DFT results

Formula & Symmetry & Case & Functional & Remark & Result \\
\hline
magnesium sesquicarbide & C2/m & - & GGA-PBEsol & - & median energy of the optical transitions 4.043 eV \\
Ag2SiSSe2 & Cmc21 & - & HSE & - & median energy of the optical transitions 6.233 eV \\
2H-tungsten telluride & - & under an applied pressure of 4 GPa & LAK & - & median energy of the optical transitions 3.769 eV \\
lead(II) sulfide & Cmcm & under an applied pressure of 6 GPa & r2SCAN+rVV10 & - & median energy of the optical transitions 3.478 eV \\
Zn2BaAs2 & P-3m1 & ε_biax = +2% in the (0001) plane & revTPSS & - & median energy of the optical transitions 2.980 eV; energy relative to the unstrained cell 4.910 meV/atom; mean in-plane stress, positive in tension 2.065 GPa \\
CuScS2O8 & C2/m & - & r²SCAN & - & median energy of the optical transitions 10.88 eV \\
Zn5HgS5Se & P3m1 & -2.4% strain along [0001], no Poisson relaxation & GGA-PBEsol & - & median energy of the optical transitions 5.700 eV; energy relative to the unstrained cell 5.953 meV/atom; uniaxial stress, positive in tension -3.502 GPa \\
Bi2SrBaO6 & Cm & - & GGA-PBEsol & doubtful: two programs disagree under PBEsol & median energy of the optical transitions 2.408 eV \\
Ta3SBr7 & Cm & +3% strain along [010], no Poisson relaxation & rev-vdW-DF2 & - & median energy of the optical transitions 4.361 eV; energy relative to the unstrained cell 6.689 meV/atom; uniaxial stress, positive in tension 2.894 GPa \\
orthorhombic cesium lead tribromide & - & - & GGA-PBEsol & - & median energy of the optical transitions 5.715 eV \\